DFT results

| Formula | Space group | System | Functional | Remark | Result | experiment |
|---|---|---|---|---|---|---|
| Si0.49Y0.3Al0.21O1.02N0.48 glass | - | - | r2SCAN+rVV10 | a learned potential made the glass | material density 3.66 g/cc | - |
| ordered Ta0.5Nb0.5C | R3m, no. 160 | neutral missing C atom (V_C) (site 1 of 2), 28-atom supercell, referenced to the pure elements | HSE | doubtful: it includes the strain energy of another functional's geometry | defect formation enthalpy ΔHf 1.93 eV | - |
| Zr2NbGe2 | P4/mbm, no. 127 | - | r2SCAN+DMFT at 600 K with a fixed double counting | - | DMFT magnetic-ion character of the band-edge states (lesser of the two edge values, 0 if there is no gap or a broad band defines it) 0.00 % | - |
| Mg2Pt3Ge2 | R3m, no. 160 | - | r²SCAN | - | real dielectric function ε1(633 nm) -7.5; imaginary part of the relative permittivity at 633 nm 16 | - |
| VMoIr6 | P-6m2, no. 187 | - | r²SCAN | - | unscreened intraband plasma energy 5.04 eV; lowest principal unscreened plasma frequency 4.87 eV; absorptance averaged over the solar spectrum in the opaque limit 36 %; luminous transmittance T_lum for a 10 nm thin film 8 %; width of the hyperbolic region 0.00 eV; average interband dielectric loss factor ε″ over the 800–2500 nm band 44 | - |
| Y2NiGe | P21/m | - | r²SCAN | - | second-order elastic constant C44 54.7 GPa; second-order elastic constant C55 38.2 GPa; second-order elastic constant C66 63.3 GPa; second-order elastic constant C15 2.2 GPa; second-order elastic constant C25 -4.6 GPa; second-order elastic constant C35 -6.9 GPa | - |
| In3PBi2 | P3m1, no. 156 | - | r²SCAN | - | lowest optical phonon frequency at Γ (imaginary shown as negative) 22.65 cm⁻¹ | - |
| Zn2SiO4 | Imma, no. 74 | - | HISS | without LO-TO splitting | top zone-centre optical mode 800 cm⁻¹ | - |
| Rh2WO6 | Pbcn, no. 60 | - | r2SCANh | - | computed band-gap energy 0.00 eV | - |
| TlSCN | Pbcm, no. 57 | - | r²SCAN | - | energy above the convex hull 165 meV per atom; cohesive energy per atom 4.37 eV/atom; D_calc 5.02 g/cc; ΔHf (incl. SOC) 0.038 eV/atom | density = 4.954 g/cm³ (orthorhombic, 303 K), formation enthalpy = 6.8 kcal/mol (single crystal, 298 K) |
| ZrTi2Pt4Sb4 | I-42m, no. 121 | - | r²SCAN | - | energy above the convex hull 11 meV per atom; cohesive energy per atom 5.27 eV/atom; D_calc 9.98 g/cc; ΔHf (incl. SOC) -0.898 eV/atom | - |
| Y2Cu3Al9 | C2/c, no. 15 | - | r²SCAN | - | closest Cu–Al contact distance 2.53 Å; closest Y–Al contact distance 3.04 Å | - |
| Ca5Ni16H19 | P4/mmm, no. 123 | double counting: fixed, bands: pbesol, kelvin: 600 | PBEsol+DMFT at 600 K with a fixed double counting, paramagnetic | - | paramagnetic DMFT band gap 0.0 eV; DMFT mass enhancement 1.80; DMFT Sommerfeld coefficient Cel/T per formula unit 103.1 mJ/(mol K²); maximum persistent local magnetic moment along one axis in the paramagnetic state (DMFT) 0.30 μ_B; highest DMFT-calculated instantaneous local moment along the quantization axis 1.01 μ_B | - |
| Cs3LaY2S6 | C2/m | at 600 K | r2SCAN+rVV10 | - | intragrain lattice thermal conductivity along a for a grain size of 100 nm 1.2 W/(m K); intragrain lattice thermal conductivity along b for a grain size of 100 nm 1.2 W/(m K); κL along c in a single 100 nm grain 0.79 W/(m K) | - |
| stillwellite-type PbBPO5 | - | - | r²SCAN | has imaginary modes | clamped-ion dielectric permittivity ε(∞) 3.44; n 1.85; optical birefringence 0.037; below-gap reflectance 0.089; electronic polarizability volume 10.2 Å³ per formula unit; highest longitudinal-optic (LO) polar mode frequency 1225 cm⁻¹ | - |
| Ca2Cu3GaAl4 | P-4m2, no. 115 | - | r²SCAN | - | V/N 18.2 Å^3/atom | - |
| BaSnSi2O6 | Cmcm | - | r²SCAN | - | r2SCAN Eg w/o SOC 4.07 eV | - |
| Sr4Pd5As5 | Cmcm | - | r²SCAN | - | ρλ along the worst axis 49.5 ×10⁻¹⁶ Ω m² | - |
| Ga5N2As3 | R3m, no. 160 | at p = 6 GPa | GGA-PBEsol | - | lowest optical phonon frequency at Γ (imaginary shown as negative) 39.34 cm⁻¹ | - |
| Cu2BeSiSe4 | I-42m, no. 121 | mobile electrons | r2SCAN+SOC | The undoped crystal's own electrons and holes change the coefficient by 10 μV/K or more up to 10¹⁸ per cm³ at 900 K, and the second set's often at heavier doping and lower temperature too. Those values hang on the gap, and on giving electrons and holes the same relaxation time. r2SCAN usually makes a gap too narrow. HSE06 gives these bands a gap of 1.63 eV | Seebeck coefficient at 900 K and a carrier concentration of 1e+18 cm⁻³ -558 μV K⁻¹; Seebeck coefficient at 900 K and a carrier concentration of 1e+19 cm⁻³ -423 μV K⁻¹; Seebeck coefficient at 900 K and a carrier concentration of 1e+20 cm⁻³ -238 μV K⁻¹; Seebeck coefficient at 900 K and a carrier concentration of 1e+21 cm⁻³ -117 μV K⁻¹ | - |
| SrIn2(P2O7)2 | C2/c, no. 15 | - | r2SCAN shifted to the HSE06 gap | - | direct absorption onset at α = 1 μm⁻¹ 6.78 eV; computed blueshift of the absorption onset from the bandgap 0.92 eV; direct absorption onset at α = 10 μm⁻¹ 7.61 eV; direct-transition absorption coefficient α(589 nm) 0.00 per μm; theoretical maximum power conversion efficiency of a 0.5 μm thick solar cell from direct absorption 0.0 % | - |
| romarchite (SnO) | - | F substitutional on O complexed with a missing O atom (F_O–V_O) | HSE | shallow levels aren't counted | maximum stable charge 3 e; most negative stable charge state 1 e | - |
| AuGe5Te4 | R-3m, no. 166 | start: r²SCAN | G0W0 from r2SCAN | - | τe at 2 eV (G₀W₀) 11.7 fs; G0W0 electron inelastic mean free path at 2 eV 10.7 nm; hot-hole lifetime at 2 eV (G0W0) 8.9 fs; inelastic scattering length of holes at 2 eV in the G0W0 approximation 6.2 nm; G0W0 electron inelastic mean free path at 5 eV 1.8 nm | - |
| Ga2AlB2As5 | R3m, no. 160 | ordered, space group R3m, 10% unlike pairs | HSE | - | computed band-gap energy 0.89 eV | - |
| V7Co6 | R-3m, no. 166 | - | r²SCAN | - | net magnetization 0.00 Bohr magnetons per atom | - |
| EuY2TaO7 | Cmcm, no. 63 | - | r²SCAN | - | Eu 5d electron count per atom (filled states) 1.1; Eu 5d-band center vs. VBM (occupied states) -2.78 eV; Eu 4f electron count per atom (filled states) 6.2; Eu 4f-band center vs. VBM (occupied states) -0.95 eV; Y 4d electron count per atom (filled states) 1.1; Y 4d-band center vs. VBM (occupied states) -2.99 eV | - |
| ScMo2O7F | P2/c, no. 13 | - | r²SCAN | - | static εr 15.4 | - |
| Rh3SnB | R-3m | - | r²SCAN | - | DOS at the Fermi level 0.59 per eV per atom | - |
| CaNiGa | Pnma | - | r²SCAN | - | ρλ along the worst axis 22.3 ×10⁻¹⁶ Ω m² | - |
| ordered SiSe0.5S1.5 | Cm, no. 8 | F substitutional on Se (F_Se) | r2SCAN+rVV10 with HSE06 band edges | - | zero-phonon line for electron capture in charge state +1 2.20 eV; classical barrier for electron capture by multiphonon emission at a center of charge +1 0.04 eV | - |
| NaGaSTe | P-3m1, no. 164 | - | HSE06+D3(BJ) | - | DOS within ~0.2 eV of EF 0.500 states/eV per atom | - |
| monoclinic RbH2PO4 | P21/m, no. 11 | - | r²SCAN | - | electron DOS mass mde 0.50 m₀; effective conduction band density of states (300 K) 8.8e+18 cm^-3; splitting between the lowest and second-lowest conduction bands 2.22 eV; hole eff. mass 5.3 m₀; hole density-of-states effective mass 5.8 m₀; valence band effective density of states Nv at 300 K 3.5e+20 cm^-3 | - |